Calculated properties

- CoSeCl in C2/m: r2SCAN+rVV10 unit cell volume 226.1 Å³, number of atoms in the cell 12, volume per atom 18.84 Å³
- WPt<sub>6</sub>Al<sub>6</sub> in Cm: PET-OMat-S (machine-learned potential) unit cell volume 424.8 Å³, number of formula units Z 2
- Mn<sub>2</sub>O<sub>3</sub> (dimanganese trioxide) in C2/c: HSE06 unit cell volume 206.2 Å³, number of formula units Z 4
- Ba<sub>6</sub>PtIn<sub>2</sub>O in Fm-3m: r2SCAN unit cell volume 1541 Å³, number of atoms in the cell 40
- NbMn<sub>4</sub>Pt<sub>15</sub> in P4/mmm: r2SCAN unit cell volume (Z = 1) 302.0 Å³
- Hf4InPtN2 in P-6m2: r2SCAN unit cell volume (Z = 1) 128.1 Å³, volume per atom 16.01 Å³
- CdZnS<sub>2</sub> in P-4m2: optPBE-vdW unit cell volume 92.95 Å³, number of formula units Z 1
- ZrTaCo<sub>4</sub> in F-43m: BEEF-vdW unit cell volume (Z = 4) 318.9 Å³
- Hg2Sb3Cl in C2/c: r2SCAN+rVV10 unit cell volume (24 atoms) 734.6 Å³
- LaRuIrB2 in I-4m2: HSE06 unit cell volume (10 atoms) 156.8 Å³, volume per atom 15.68 Å³
- Ta2ON2 in Pnma: r2SCAN unit cell volume (Z = 4) 243.2 Å³, volume per atom 12.16 Å³
- Ba<sub>2</sub>Zn<sub>2</sub>PSbF<sub>2</sub> in P4mm: r2SCANh unit cell volume 178.1 Å³, number of atoms in the cell 8
- WCuAl<sub>2</sub> in P4/mmm: LDA unit cell volume 54.14 Å³, number of formula units Z 1
- strontiohurlbutite (SrBe<sub>2</sub>(PO<sub>4</sub>)<sub>2</sub>): r2SCAN unit cell volume (Z = 4) 605.3 Å³, volume per atom 11.64 Å³
- HfCoZn in Cmcm: OFR2 unit cell volume (Z = 4) 174.5 Å³, volume per atom 14.54 Å³
- Cs<sub>2</sub>Ag<sub>3</sub>BH<sub>4</sub> in R3m: r2SCAN+rVV10 unit cell volume (hexagonal axes) 650.1 Å³, number of formula units Z 3
- Ni<sub>2</sub>MnSb in P4/mmm: PBEsol unit cell volume (Z = 1) 54.97 Å³
- SrMgPO<sub>4</sub>F in C2/c: r2SCAN unit cell volume 390.2 Å³, number of atoms in the cell 32
- RbNaCdO<sub>2</sub> in C2/m: r2SCAN+D3(BJ) unit cell volume 361.2 Å³, number of formula units Z 4, volume per atom 18.06 Å³
- Hf<sub>2</sub>CuGa<sub>3</sub> in Cm: r2SCAN unit cell volume 196.3 Å³, number of formula units Z 2
- HfZrO<sub>4</sub> (hafnium zirconate) in R-3m: SevenNet-0+D3(BJ) (machine-learned potential) unit cell volume (hexagonal axes) 394.4 Å³, number of atoms in the cell 36, volume per atom 10.95 Å³
- Ba<sub>3</sub>Fe<sub>2</sub>O<sub>5</sub> in Immm: r2SCAN+U unit cell volume (20 atoms) 337.0 Å³
- ScZr<sub>2</sub>Zn<sub>3</sub> in P4/mmm: PBEsol unit cell volume (Z = 1) 107.0 Å³, volume per atom 17.84 Å³
- Hf<sub>3</sub>MoB<sub>4</sub> in Pm: r2SCAN unit cell volume 97.04 Å³, number of atoms in the cell 8